First-principles data

When R-3m RbLuO2(0001) on P63/mmc MoSe2(0001) is calculated with r2SCAN+rVV10, the work of separation W_sep is 0.368 J m⁻², the d_min (film–substrate) is 3.71 Å and the interface dipole potential step ΔV is -2.94 eV.
When I4/mcm Ni2B(110) on P4/mbm YB4(100) is calculated with r2SCAN+rVV10, the work of separation W_sep is 3.77 J m⁻², the d_min (film–substrate) is 1.97 Å and the contact potential difference Φ(Ni2B) − Φ(YB4) is 0.963 eV.
When CaAg4Al8 in I4/mmm is calculated with DFT-r2SCAN, the calcium electric field gradient (V_zz) is 0.11 ×10²¹ V/m², the EFG asymmetry parameter η at the Ca site is 0.00, the magnitude of C_Q(Ca) is 0.104 MHz, the highest nuclear quadrupole resonance frequency of calcium is 0.022 MHz, the silver electric field gradient (V_zz) is -1.44 ×10²¹ V/m² and the EFG asymmetry parameter η at the Ag site is 0.80.
When the XPS O 1s signal of SrSi2O5 in Cmce, no. 64 is calculated with DFT-HSE06, the core-electron binding energy (CEBE) measured from the VB top is 528.00 eV.
When interstitial oxygen in K2NiF4-type Ca2GeO4 is calculated with r2SCAN with HSE06 band edges (remark: further charges may be stable), the N_unpaired (q = +1) is 1, the N_unpaired (q = 0) is 0.00 and the N_unpaired (q = -2) is 0.00.
We ran DFT-r2SCAN on Zn2Ca2Sr in Cmmm, no. 65 and found that its mean atomic volume is 31.8 Å³ per atom.
We ran r2SCAN+rVV10 on CmH2Br in R-3m, no. 166 and found that its theoretical bandgap energy is 1.95 eV.
We ran DFT-r2SCAN on tetragonal Mn2B in I4/mcm, no. 140 and found that its unscreened Drude ħω_p is 2.13 eV, its ħω of the lowest plasmon is 23.32 eV, its percentage of solar radiation absorbed by an opaque slab is 43 %, its T_lum (film thickness 10 nm) is 16 % and its average interband contribution to Im(ε) in the 800–2500 nm range is 40.
When the cobalt interstitial in wurtzite AlN in P6_3mc, no. 186 is calculated with r2SCAN with HSE06 band edges (remark: further charges may be stable), the triple donor level (3+/2+) above E_v is 0.76 eV, the triple donor level (3+/2+) below E_c is 4.84 eV, the double donor level (2+/+) above E_v is 1.42 eV, the double donor level (2+/+) below E_c is 4.18 eV, the donor level (+/0) above E_v is 4.16 eV and the donor level (+/0) below E_c is 1.44 eV.
When the (0 0 1) VHfGe surface in P4/nmm, no. 129 (21.6 Å film) is calculated with DFT-PBEsol, the surface energy per unit area is 2.44 J m⁻².
We ran DFT-HSE06 on YMn2Se4 in Cmcm and found that its theoretical bandgap energy is 0.00 eV.
We ran r2SCAN+rVV10 with HSE06 band edges on P42/nmc ZrO2(100) on Ia-3 Lu2O3(110) and found that its barrier height for holes going from ZrO2 to Lu2O3 is -0.17 eV and its barrier height for electrons going from Lu2O3 to ZrO2 is -0.20 eV.